Calculated properties

With r²SCAN+rVV10, we obtain for rhombohedral PaCoTe2 in R3m a site moments (Co) of 0.69 μB and a site moments (Pa) of -0.48 μB.
Calculations on tetragonal GeSiO4 in I-4 with r²SCAN yield an electron Frohlich coupling of 1.88, an electron polaron binding of 157 meV, an electron polaron mass of 0.77 m_e and a mean longitudinal polar phonon of 82 meV.